DFT results

Within HSE, the vacancy–W complex (V_Hf–W_Hf) in ordered Hf0.5Zr0.5O2 (Pc, #7) (an ordered alloy) (remark: W_Hf–v_Hf(-4) may not be converged; W_Hf–v_Hf can rearrange into a lower defect; v_Hf can rearrange into a lower defect; a level of W_Hf–v_Hf may be missing) is found to have an E_b for W_Hf^0 + V_Hf^4- -> (W_Hf-V_Hf)^4- (positive if bound) of 0.05 eV.